Calculated properties

Formula & Symmetry & System & Method & Result \\
\hline
Hf$_2$Ge & I4/mcm, #140 & - & r2SCAN & principal EFG component V$_{zz}$ at the Hf site 4.46 ×10²¹ V/m²; η of the EFG at Hf 0.98; magnitude of the Hf quadrupole coupling constant 364 MHz; highest Hf NQR frequency 69.9 MHz; principal EFG component V$_{zz}$ at the Ge site 12.6 ×10²¹ V/m²; η of the EFG at Ge 0.00 \\
PbSnSe2 & P-1 & - & r²SCAN+rVV10 & harmonic mean of the directional hole effective masses 0.219 m0 \\
V2WSi6 & C222 & - & MACE-MPA-0 (machine-learned potential) & lowest optical phonon frequency at Γ (imaginary shown as negative) 160.1 cm⁻¹ \\
kappa-phase Mo$_4$Zr$_9$O$_3$(0001) slab & - & top layer Zr$_3$Mo$_3$, then 3 Zr & r2SCAN & work function φ 3.89 eV \\
MgZn2N2 & P-3m1 & (11-20) surface, 8.3 Å film & r²SCAN+D3(BJ) & calculated band gap E$_g$ 0.42 eV \\
In3AsSe3 & Pmn21 & at 600 K & r²SCAN+rVV10 & frequency at which the normalised accumulated lattice thermal conductivity for 100 nm crystallites reaches 50% 41 cm⁻¹; frequency at which the normalised accumulated lattice thermal conductivity for 100 nm crystallites reaches 90% 112 cm⁻¹ \\
LiNaS & P4/nmm, #129 & - & r²SCAN+SOC & spin splitting of the valence band 0.00 meV; spin-splitting parameter α of the valence band 0.00 eV Å; spin splitting of the conduction band 0.00 meV; linear spin-splitting coefficient of the conduction band 0.00 eV Å \\
PtPbF$_6$ & R$\bar{3}$m, #166 & electron transport & HSE06+SOC & Seebeck coefficient (1e+18 cm⁻³ doping, 300 K) -440 uV/K; Seebeck coefficient (1e+19 cm⁻³ doping, 300 K) -247 uV/K; Seebeck coefficient (1e+20 cm⁻³ doping, 300 K) -93 uV/K; Seebeck coefficient (1e+21 cm⁻³ doping, 300 K) -39 uV/K \\